First-principles data

formula  space group  case  functional  δ(Ir) relative to metallic Ir [mm/s]
Zr2IrAl3 intermetallic  P6_3/mmc  193Ir Mössbauer spectroscopy  r2SCAN  0.51